First-principles data

| compound | theory | result |
|---|---|---|
| cubic NaF(100)/tetragonal CuInSe₂(110) junction | r2SCAN+rVV10 with HSE06 band edges | Ev(NaF) - Ev(CuInSe₂) -4.43 eV; Ec(NaF) - Ec(CuInSe₂) 3.67 eV |
| monoclinic As₂Te₃(001)/tetragonal BaO₂(001) junction | r2SCAN+rVV10 with HSE06 band edges | Ev(As₂Te₃) - Ev(BaO₂) 1.02 eV; Ec(As₂Te₃) - Ec(BaO₂) -2.17 eV |
| orthorhombic SrCaSn(100)/orthorhombic TlI(010) junction | r2SCAN+rVV10 with HSE06 band edges | Ev(SrCaSn) - Ev(TlI) 1.55 eV |
| monoclinic As₂Te₃(100)/tetragonal PbTiO₃(100) junction | r2SCAN+rVV10 with HSE06 band edges | Ev(As₂Te₃) - Ev(PbTiO₃) 0.86 eV; Ec(As₂Te₃) - Ec(PbTiO₃) -1.34 eV |
| Fm-3m SrF2(111) on P-3m1 BaMg2Bi2(0001) | r2SCAN+rVV10 with HSE06 band edges | Ev(SrF₂) - Ev(BaMg₂Bi₂) -6.75 eV; Ec(SrF₂) - Ec(BaMg₂Bi₂) 1.75 eV |
| P42/mnm GeO2(100) on Fm-3m CaTe(100) | r2SCAN+rVV10 with HSE06 band edges | Ev(GeO₂) - Ev(CaTe) -2.96 eV; Ec(GeO₂) - Ec(CaTe) -1.24 eV |
| cubic CdTe(110)/orthorhombic KNbO₃(010) junction | r2SCAN+rVV10 with HSE06 band edges | Ev(CdTe) - Ev(KNbO₃) 2.50 eV; Ec(CdTe) - Ec(KNbO₃) 0.50 eV |
| cubic Si(100)/cubic BaSnO₃(100) junction | r2SCAN+rVV10 with HSE06 band edges | Ev(Si) - Ev(BaSnO₃) 2.79 eV; Ec(Si) - Ec(BaSnO₃) 1.32 eV |